Computed values

antifluorite sodium telluride | r2SCAN with spin-orbit coupling | valence-band-edge valley splitting calculated with r²SCAN: 0.000 meV
ordered LiSrSb0.5P0.5 (P-6m2, #187) | r2SCAN with spin-orbit coupling | valence-band-edge valley splitting calculated with r²SCAN: 0.000 meV
LaLi2SbSe4 (C2, #5) | r2SCAN with spin-orbit coupling | valence-band-edge valley splitting calculated with r²SCAN: 0.000 meV
Cd2PI (P-42c) | r2SCAN with spin-orbit coupling | valence-band-edge valley splitting calculated with r²SCAN: 0.000 meV
Cs2MgCdBr6 (Fm-3m) | r2SCAN with spin-orbit coupling | valence-band-edge valley splitting calculated with r²SCAN: 0.000 meV